DFT results

Compound & Symmetry & Method & Remark & Result \\
\hline
hexagonal TiNbCAs & P$\bar{6}$m2 & r2SCAN & - & volume of the unit cell (Z = 2) 110.1 Å³ \\
gray As & R-3m & r²SCANh & it relaxed far from the starting structure & volume of the unit cell (hexagonal axes, 6 atoms) 169.7 Å³ \\
orthorhombic LaCo$_{2}$Ga & Pmma & r2SCAN & - & volume of the unit cell (8 atoms) 146.6 Å³ \\
In2Sb & P63/mmc & PBEsol & - & volume of the unit cell 157.4 Å³; number of atoms in the cell 6 \\
tetragonal MgHg$_{2}$CdTe$_{4}$ & I$\bar{4}$2m & HSE06+D3 & - & volume of the unit cell 529.0 Å³; number of formula units Z 2 \\
YFeSc2O6 & Pc & r²SCAN+U & - & volume of the unit cell 922.4 Å³; number of atoms in the cell 80; volume per atom 11.53 Å³ \\
Nb6C & P21/m & r2SCAN & - & volume of the unit cell 1146 Å³; number of formula units Z 10; volume per atom 16.37 Å³ \\
cubic Th$_{6}$Cd$_{23}$ & Fm$\bar{3}$m & r2SCAN & - & volume of the unit cell 2755 Å³; number of formula units Z 4 \\
SnSO4 & Pnma & r2SCAN & - & volume of the unit cell (24 atoms) 357.6 Å³; volume per atom 14.90 Å³ \\
trigonal MgCdSe$_{2}$ & P3m1 & SevenNet-l3i5 (machine-learned potential) & - & volume of the unit cell 342.1 Å³; number of formula units Z 3 \\
orthorhombic TiMoSi$_{2}$ & Pmn2$_{1}$ & PBE & - & volume of the unit cell 116.7 Å³; number of formula units Z 2; volume per atom 14.58 Å³ \\
Mg2CdZn3Te6 & P3m1 & PBEsol+D3 & - & volume of the unit cell 356.0 Å³; number of atoms in the cell 12; volume per atom 29.66 Å³ \\